r2SCAN with HSE06 band edges predicts that interstitial H in TeO3 (R-3c) has a transition level above valence band (+1/0) of 2.88 eV and a transition level below conduction band (+1/0) of 0.05 eV.